Computed values

Compound	Symmetry	Method	Remark	Net magnetic moment [μB/formula unit]
tetragonal ZnPtS2	P42/mmc	DFT (r2SCAN)	-	0.00
triclinic K2CeCuCl8	P-1	r2SCAN+rVV10	-	0.00
orthorhombic CeAgSi2	Cmcm	BEEF-vdW	other calculations of this phase find no net moment	0.73
MnFe2Al3	P4/mmm	HLE17	-	6.98
cubic VAg3	Pm-3m	DFT (PBE)	another spin order may be lower	3.53
Hf3W3N	Fd-3m	DFT (r2SCAN)	-	0.00
monoclinic Zn2(NH3)H(BH4)2(NH2)	Cm	DFT (PBE)	-	0.00
rhombohedral Hf2MoMn3	R-3m	DFT (PBEsol)	-	2.47